Simulation summary

crystal  space group  theory  result
PrMn₇O₁₂  C2/m  r2SCAN+U  energy above hull 12 meV/atom; states at Fermi level 0.14 per eV per atom; unenhanced Sommerfeld coefficient 6.6 mJ/(mol K²); density 5.70 g/cm³; net moment without 4f moments 28.00 μB per formula unit
Ba₃Mg₄Ag₂  C2/m  r2SCAN  energy above hull 84 meV/atom; cohesive energy 2.17 eV/atom; states at Fermi level 0.91 per eV per atom; unenhanced Sommerfeld coefficient 19.26 mJ/(mol K²); density 3.96 g/cm³
La₆NiBi₂  P6̄2m  r2SCAN+rVV10  energy above hull 40 meV/atom; cohesive energy 4.58 eV/atom; states at Fermi level 0.77 per eV per atom; unenhanced Sommerfeld coefficient 16.38 mJ/(mol K²); density 7.61 g/cm³; formation energy with spin-orbit coupling -0.640 eV/atom
NdCo₃P₂  Pmmn  r2SCAN  energy above hull 28 meV/atom; states at Fermi level 0.47 per eV per atom; unenhanced Sommerfeld coefficient 6.72 mJ/(mol K²); density 7.76 g/cm³; net moment without 4f moments 1.26 μB per formula unit